Calculated properties

Calculations on Ba6CuAg [P-31c] with r2SCAN (remark: metallic, and in good metals electrons carry most of the heat) yield an electronic thermal conductivity κ_e at room temperature estimated using the Wiedemann-Franz law of 4.4 W/m-K, a Pugh's ratio B/G of 1.78, a longitudinal wave velocity of 2.23 km/s, a transverse speed of sound of 1.26 km/s, a mean sound velocity v_m of 1.40 km/s, a T_D of 111 K and a κ_min of 0.19 W/m-K.
Calculations on Ag4TeF10 [I4/m] with r2SCAN yield a mean atomic spin moment of silver including its induced spin density of 0.50 μ_B.
With HSE06 + spin-orbit coupling, we obtain for free holes in SrGa4O7 [C2/c] a maximum power factor per unit relaxation time (PF/τ) at room temperature of 11 ×10¹⁰ W/(m K² s), a maximum power factor per unit relaxation time (PF/τ) at 600 K of 15 ×10¹⁰ W/(m K² s) and a maximum power factor per unit relaxation time (PF/τ) at 900 K of 16 ×10¹⁰ W/(m K² s).
With PBE0, we obtain for HfB2O5 [P21/c] a computed smallest direct gap of 7.21 eV.